r2SCAN meta-GGA run on L12 MnZn3(111) surface (remark: on (111), O next to Mn, H to Mn and Zn) finished: r2SCAN E_act for H2O_ads dissociation = 1.10 eV, DFT-r2SCAN reaction barrier for H2O dissociation starting from the free molecule and clean surface = 0.74 eV, energy of the H2O dissociation transition state with the r2SCAN functional = 0.738 eV